Simulation summary

CeCoSn2 in P21/m, No. 11 by r²SCAN => density ρ 7.77 g/cm^3, formation energy with respect to competing phases 45 meV atom⁻¹, crystal binding energy relative to isolated atoms 4.26 eV/atom, D(EF) 0.38 per eV per atom
a-Co80B13Hf7 by r²SCAN (remark: a learned potential made the glass) => density ρ 9.37 g/cm^3
Ba2CaSi2O6 in R-3m, No. 166 by r²SCAN => density ρ 4.28 g/cm^3
Ag3NbS4 in P-43m, No. 215 by r2SCAN+rVV10 => density ρ 4.21 g/cm^3, formation energy with respect to competing phases 41 meV atom⁻¹, crystal binding energy relative to isolated atoms 4.08 eV/atom
Fe5Mn6Ge in Immm, No. 71 by r²SCAN => density ρ 6.990 g/cm^3, average distance from each atom to its closest neighbor 2.596 Å, lattice parameter a 3.809 Å, cell length b 7.408 Å, unit-cell edge length c 11.47 Å, average nearest-neighbor distance at the 12-coordinate Mn site 2.674 Å
amorphous Ta85Ti15 oxide by r2SCAN+rVV10 (remark: a learned potential made the glass) => density ρ 7.070 g/cm^3, Young's modulus (Y) 91.051 GPa, average cation CN 5.609, average bond distance 1.945 Å, E_form -3.050 eV/atom
LiAg2PSe4 in I-4, No. 82 by r²SCAN => density ρ 4.897 g/cm^3, average distance from each atom to its closest neighbor 2.372 Å, lattice parameter a 5.913 Å, unit-cell edge length c 11.05 Å, average nearest-neighbor distance at the 4-coordinate P site 2.226 Å
V6RhGa in Pm-3, No. 200 by r²SCAN => density ρ 7.43 g/cm^3, formation energy with respect to competing phases 15 meV atom⁻¹, crystal binding energy relative to isolated atoms 4.84 eV/atom, D(EF) 0.99 per eV per atom
a-Fe78Si13B9 by r²SCAN (remark: a learned potential made the glass) => density ρ 7.07 g/cm^3
non-crystalline 35.1B2O3-64.9SiO2 (mol%) by r2SCAN+rVV10 (remark: a learned potential made the glass) => density ρ 2.117 g/cm^3, Young's modulus (Y) 42.922 GPa, average cation CN 3.475, average bond distance 1.506 Å, E_form -2.749 eV/atom
YIn2AlN4 in I4/mmm, No. 139 by r²SCAN => density ρ 6.805 g/cm^3, average distance from each atom to its closest neighbor 2.148 Å, lattice parameter a 4.694 Å, unit-cell edge length c 8.894 Å, average nearest-neighbor distance at the 6-coordinate Y site 2.386 Å
Na5Ni9O16 in P2/m, No. 10 by r²SCAN => density ρ 5.01 g/cm^3, formation energy with respect to competing phases 29 meV atom⁻¹, crystal binding energy relative to isolated atoms 4.37 eV/atom, D(EF) 0.12 per eV per atom
wurtzite BP by r²SCAN => density ρ 2.97 g/cm^3, formation energy with respect to competing phases 14 meV atom⁻¹, crystal binding energy relative to isolated atoms 5.26 eV/atom; vs expt.: BP (sphalerite, F-43m): density = 2.97 g/cm³ (theoretical (X-ray) density); BP (zincblende, F-43m): cohesive energy = 5.2 eV per atom
non-crystalline 35.1Al2O3-36.5SiO2-17.6MgO-10.8TiO2 (mol%) by a learned potential => density ρ 2.732 g/cm^3, number of atoms per unit volume 78.978 atoms/nm³, average cation coordination 4.366
non-crystalline 9.4Nb2O5-8.2La2O3-82.4TeO2 (mol%) by r2SCAN+rVV10 (remark: a learned potential made the glass) => density ρ 5.414 g/cm^3, Young's modulus (Y) 51.862 GPa, average cation CN 4.915, average bond distance 2.104 Å, E_form -1.789 eV/atom
YAlAs2 in Pmn21, No. 31 by r2SCAN+rVV10 => density ρ 4.65 g/cm^3, formation energy with respect to competing phases 25 meV atom⁻¹, crystal binding energy relative to isolated atoms 4.75 eV/atom, D(EF) 0.05 per eV per atom
NH4PbF3 in R3c by optB86b-vdW => density ρ 4.50 g/cm^3, formation energy with respect to competing phases 25 meV atom⁻¹
NbCoSi in F-43m, No. 216 by PBEsol => density ρ 6.915 g/cm^3, average distance from each atom to its closest neighbor 2.412 Å, lattice parameter a 5.570 Å, average nearest-neighbor distance at the 4-coordinate Nb site 2.412 Å
non-crystalline 27.9Al2O3-52.9SiO2-19.1B2O3 (mol%) by r2SCAN+rVV10 (remark: a learned potential made the glass) => density ρ 2.356 g/cm^3, Young's modulus (Y) 70.771 GPa, average cation CN 3.876, average bond distance 1.637 Å, E_form -2.905 eV/atom
Li4Bi3SbSe8 in R-3m by r²SCAN => density ρ 6.06 g/cm^3, formation energy with respect to competing phases 6 meV atom⁻¹, crystal binding energy relative to isolated atoms 3.03 eV/atom
Ta2Mo2C3 in C2/m, No. 12 by r²SCAN => density ρ 11.74 g/cm^3, formation energy with respect to competing phases 44 meV atom⁻¹, crystal binding energy relative to isolated atoms 7.55 eV/atom, D(EF) 0.40 per eV per atom
Cr5B2P in I4/mcm, No. 140 by r²SCAN => density ρ 6.45 g/cm^3, formation energy with respect to competing phases 11 meV atom⁻¹, crystal binding energy relative to isolated atoms 4.50 eV/atom, D(EF) 0.65 per eV per atom
NaLaZr2O6 in P4/mmm, No. 123 by r²SCAN => density ρ 5.246 g/cm^3, average distance from each atom to its closest neighbor 2.216 Å, lattice parameter a 4.088 Å, unit-cell edge length c 8.338 Å, average nearest-neighbor distance at the 6-coordinate Zr site 2.073 Å
Ba4ZrAs4 in P-43n, No. 218 by r2SCAN+rVV10 => density ρ 4.93 g/cm^3, formation energy with respect to competing phases -16 meV atom⁻¹, crystal binding energy relative to isolated atoms 4.39 eV/atom